Al2Si4O10(O2) (P-1), valence-band holes by HSE06 + spin-orbit coupling (remark: The holes are so heavy that they may hop rather than move in bands, which the calculation assumes) -> Seebeck coefficient at 300 K (doping 1e+18 per cm³) 779 μV/K, Seebeck coefficient at 300 K (doping 1e+19 per cm³) 581 μV/K, Seebeck coefficient at 300 K (doping 1e+20 per cm³) 382 μV/K, Seebeck coefficient at 300 K (doping 1e+21 per cm³) 174 μV/K
InSiTe3 (C2/m), valence-band holes by HSE06 + spin-orbit coupling -> Seebeck coefficient at 300 K (doping 1e+18 per cm³) 410 μV/K, Seebeck coefficient at 300 K (doping 1e+19 per cm³) 224 μV/K, Seebeck coefficient at 300 K (doping 1e+20 per cm³) 114 μV/K, Seebeck coefficient at 300 K (doping 1e+21 per cm³) 47 μV/K
Bi3InTe6 (R3m), valence-band holes by r2SCAN + spin-orbit coupling (remark: The undoped crystal's own electrons and holes change the coefficient by 10 μV/K or more up to 10¹⁹ per cm³ at 300 K, up to 10²⁰ at 600 K and up to 10²⁰ at 900 K, and the second set's often at heavier doping and lower temperature too. Those values, of which some even have their sign reversed, hang on the gap, and on giving electrons and holes the same relaxation time. r2SCAN usually makes a gap too narrow. HSE06 gives these bands a gap of 0.03 eV) -> Seebeck coefficient at 300 K (doping 1e+18 per cm³) -22 μV/K, Seebeck coefficient at 300 K (doping 1e+19 per cm³) 101 μV/K, Seebeck coefficient at 300 K (doping 1e+20 per cm³) 80 μV/K
MgHg3Se4 (I-42m), valence-band holes by HSE06 + spin-orbit coupling -> Seebeck coefficient at 300 K (doping 1e+18 per cm³) 504 μV/K, Seebeck coefficient at 300 K (doping 1e+19 per cm³) 309 μV/K, Seebeck coefficient at 300 K (doping 1e+20 per cm³) 136 μV/K, Seebeck coefficient at 300 K (doping 1e+21 per cm³) 47 μV/K
Zn3TeSe2 (Cc), electrons by HSE06 + spin-orbit coupling -> Seebeck coefficient at 300 K (doping 1e+18 per cm³) -237 μV/K, Seebeck coefficient at 300 K (doping 1e+19 per cm³) -83 μV/K, Seebeck coefficient at 300 K (doping 1e+20 per cm³) -22 μV/K
TlCu3Se2 (C2/m), holes by r2SCAN + spin-orbit coupling (remark: The undoped crystal's own electrons and holes change the coefficient by 10 μV/K or more up to 10¹⁹ per cm³ at 300 K, up to 10²⁰ at 600 K and up to 10²⁰ at 900 K, and the second set's often at heavier doping and lower temperature too. Those values, of which some even have their sign reversed, hang on the gap, and on giving electrons and holes the same relaxation time. r2SCAN usually makes a gap too narrow. HSE06 gives these bands a gap of 0.62 eV) -> Seebeck coefficient at 300 K (doping 1e+18 per cm³) 130 μV/K, Seebeck coefficient at 300 K (doping 1e+19 per cm³) 312 μV/K, Seebeck coefficient at 300 K (doping 1e+20 per cm³) 151 μV/K, Seebeck coefficient at 300 K (doping 1e+21 per cm³) 45 μV/K
Mg3In2Se6 (R3), valence-band holes by r2SCAN + spin-orbit coupling -> Seebeck coefficient at 300 K (doping 1e+18 per cm³) 553 μV/K, Seebeck coefficient at 300 K (doping 1e+19 per cm³) 357 μV/K, Seebeck coefficient at 300 K (doping 1e+20 per cm³) 176 μV/K, Seebeck coefficient at 300 K (doping 1e+21 per cm³) 56 μV/K
Na2AgAs (Cmcm), valence-band holes by HSE06 + spin-orbit coupling -> Seebeck coefficient at 300 K (doping 1e+18 per cm³) 483 μV/K, Seebeck coefficient at 300 K (doping 1e+19 per cm³) 296 μV/K, Seebeck coefficient at 300 K (doping 1e+20 per cm³) 162 μV/K, Seebeck coefficient at 300 K (doping 1e+21 per cm³) 52 μV/K